DFT results

Compound	Space group	System	Method	Result
Hf₂Fe₃Zn	P6₃/mmc	-	r2SCAN	calculated band gap with spin-orbit coupling 0.00 eV
Ba₄CuAgAu₂O₈	I4/mmm	-	PBEsol	density of states within about 0.4 eV of the Fermi level 0.672 states/eV per atom
NbWO₅	C2/c	-	GW (G0W0@HSE06)	calculated least direct gap 1.39 eV; quasiparticle weight at valence top 0.78; quasiparticle weight at conduction bottom 0.80
Ta3W5	Pmm2	-	PET-OMAD-S (machine-learned potential)	lowest optical phonon at the zone centre (negative if imaginary) 108.8 cm⁻¹
NbVC	I4̄2d	-	HSE12s	density of states within about 0.4 eV of the Fermi level 0.464 states/eV per atom
CaZrPt₂	P4/mmm	-	r2SCAN	field gradient Vzz (Ca) -2.17 ×10²¹ V/m²; field gradient's asymmetry (Ca) 0.00; quadrupole coupling size (Ca) 2.14 MHz; highest NQR line (Ca) 0.459 MHz; field gradient Vzz (Zr) 4.26 ×10²¹ V/m²; field gradient's asymmetry (Zr) 0.00
K6Si2O7	P21/c	B on Si's site	r²SCAN with HSE06 band edges	transition level above valence band (0/-1) 2.55 eV; transition level below conduction band (0/-1) 2.71 eV
La₃Pd₃Au	C2/m	-	r2SCAN	volume 24.6 Å³/atom
CaEuCl₄	Cmmm	-	r²SCAN+rVV10	magnetisation 0.45 T
VPtS₂Te₂	P2/m	-	r²SCAN+D3(BJ)	density of states within about 0.2 eV of the Fermi level 0.388 states/eV per atom; spin polarisation near the Fermi level 45.04 %; largest spin moment on one atom 1.669 μB
ordered Cs₀.₅Na₀.₅MnBr₃	C2/c	-	r²SCAN+U+rVV10	volume 34.0 Å³/atom
Cs₃OsN₃	P6₃/m	-	r²SCAN+rVV10	electron density of states mass 3.7 m_e; effective density of conduction states at 300 K 1.8e+20 per cm³; distance to the next conduction band 0.46 eV; hole mass 4.8 m_e; hole density of states mass 4.1 m_e; effective density of valence states at 300 K 2.1e+20 per cm³
ordered Al₀.₇₅Ga₀.₂₅As₀.₅Sb₀.₅	C2	-	HSE06	highest zone-centre vibration of the computed cell 359.1 cm⁻¹; energy of mixing from Al2AsSb and Ga2AsSb in the I-42d structure 2.342 meV/atom
Fe₇ZnAl₄	P3̄m1	-	r2SCAN	energy of formation -0.15 eV/atom
C₂H₇ClN₄O₅	P2₁/c	2 GPa	r²SCAN+D3(BJ)	lattice constant a 7.897 Å; lattice constant b 9.125 Å; lattice constant c 9.355 Å; density 2.078 g/cm³; mean distance to the nearest neighbour 1.166 Å; shortest distance from H to its first shell of neighbours 1.008 Å
Fr₃La(AsO₄)₂	P3̄m1	-	r2SCAN	energy above hull 0.0 meV/atom; density 6.15 g/cm³; formation energy with spin-orbit coupling -2.155 eV/atom